Calculated properties

Calculations on Sr3Au4In2 in #12 with r²SCAN yield a conventional cell volume (Z = 2) of 478.8 Å³.
Calculations on Li2CdGeS4 in #31 with HSE06+D3 yield a conventional cell volume of 323.2 Å³, a number of formula units Z of 2 and a volume per atom of 20.20 Å³.
Calculations on In2GaAlAs4 in #160 with SevenNet-0 (machine-learned potential) yield a conventional cell volume (hexagonal axes, 24 atoms) of 638.6 Å³.
Calculations on AlSiTe in #166 with optB86b-vdW yield a conventional cell volume (hexagonal axes, 18 atoms) of 489.6 Å³.
With vdW-DF-cx, we obtain for Bi2O2Se in I4/mmm a conventional cell volume of 183.7 Å³ and a number of formula units Z of 2.
With GGA-PBEsol, we obtain for ScTaFe2 in #225 a conventional cell volume of 222.0 Å³, a number of atoms in the cell of 16 and a volume per atom of 13.87 Å³.
Calculations on Li2Ge2Te3 in #8 with r²SCANh yield a conventional cell volume of 366.1 Å³ and a number of atoms in the cell of 14.
Calculations on empressite (AgTe) with BLYP (remark: it relaxed far from the starting structure) yield a conventional cell volume of 1098 Å³ and a number of atoms in the cell of 32.